Simulation summary

compound & symmetry & functional & volume of the unit cell [Å³] & number of formula units Z \\
\hline
Pb4GeSe2Te3 & I4mm & r2SCAN+rVV10 & 620.3 & 2 \\